Simulation summary

## In5BN5P in Cm
DFT (r2SCAN) results
volume of the unit cell (24 atoms): 369.9 Å³

## MgBeGeO4 in Pnma
r2SCANh results
volume of the unit cell: 255.4 Å³
number of atoms in the cell: 28

## CaCdSb2 in P4/nmm
r2SCAN+rVV10 results
volume of the unit cell: 217.0 Å³
number of formula units Z: 2
volume per atom: 27.12 Å³

## Pt2ZrTeSe5 in Cm
MACE-MPA-0 (machine-learned potential) results
volume of the unit cell: 478.4 Å³
number of atoms in the cell: 18
volume per atom: 26.58 Å³

## NaLiZnSe2 in C2/m
PET-MAD-S 1.6 (machine-learned potential) results
volume of the unit cell: 443.2 Å³
number of formula units Z: 4

## NbMn3B2 in P6/mmm
DFT (r2SCAN) results
volume of the unit cell: 64.50 Å³
number of atoms in the cell: 6
volume per atom: 10.75 Å³

## AgCu2AsSO3 in Cm
DFT-PBEsol results
volume of the unit cell (Z = 2): 221.9 Å³
volume per atom: 13.87 Å³

## CoNiAl2 in Pmmm
PET-OMat-S (machine-learned potential) results
volume of the unit cell (4 atoms): 47.36 Å³
volume per atom: 11.84 Å³

## CuAuSe4 in P21/m
DFT-PBE results
volume of the unit cell (12 atoms): 278.3 Å³
volume per atom: 23.19 Å³

## Hf3TiPb2 in Fmm2
OFR2 results
volume of the unit cell: 524.5 Å³
number of formula units Z: 4

## Ga2Te5 in C2/c
r2SCAN+rVV10 results
volume of the unit cell: 2707 Å³
number of atoms in the cell: 84
volume per atom: 32.23 Å³

## NbWSe4 in Pm
vdW-DF results
volume of the unit cell (Z = 1): 144.5 Å³